* TiMo2V (space group F-43m): DFT-r2SCAN cell volume (16 atoms) 241.5 Å³
* Fe4(PO4)3 (space group Cc): r2SCAN+U cell volume (76 atoms) 901.4 Å³, volume per atom 11.86 Å³
* LiBe2GaSe4 (space group Pc): r2SCAN+rVV10 cell volume 314.2 Å³, number of atoms in the cell 16
* CsK2Au3Bi2 (space group R-3m): DFT-r2SCAN cell volume (hexagonal axes, 24 atoms) 797.5 Å³, volume per atom 33.23 Å³
* EuRuIn5 (space group P4/mmm): DFT-r2SCAN cell volume 165.1 Å³, number of atoms in the cell 7
* Ti3Ru2Ir (space group I4/mmm): CHGNet 0.3.0 (machine-learned potential) cell volume (Z = 4) 355.8 Å³, volume per atom 14.83 Å³
* Hf2Pd (space group I4/mmm): revPBE cell volume 119.8 Å³, number of atoms in the cell 6
* Ca2Ga(CN2)2N (space group P2_1): DFT-r2SCAN cell volume (Z = 2) 263.4 Å³, volume per atom 13.17 Å³
* Nb3TiC2Ge2 (space group P3m1): vdW-DF2 cell volume (8 atoms) 121.4 Å³
* SrSnO3 (strontium stannate) (space group Imma): DFT-r2SCAN cell volume 265.2 Å³, number of formula units Z 4
* Ba2CaHf3O9 (space group Cmmm): MACE-MPA-0 (machine-learned potential) cell volume (30 atoms) 435.1 Å³, volume per atom 14.50 Å³
* NiHI (space group P6_3/mmc): DFT (LDA) cell volume 99.13 Å³, number of atoms in the cell 6
* Mg4LaCd (space group P4/mmm): DFT-PBEsol cell volume (Z = 1) 144.2 Å³, volume per atom 24.04 Å³
* InAl2N3 (space group Cm): PET-OMat-S (machine-learned potential) cell volume 295.5 Å³, number of formula units Z 4
* Ti4GaSiC2 (space group P-6m2): PET-OMat-S (machine-learned potential) cell volume (8 atoms) 107.1 Å³
* In3Ga3Sb2As4 (space group P3m1): DFT (LDA) cell volume 319.7 Å³, number of formula units Z 1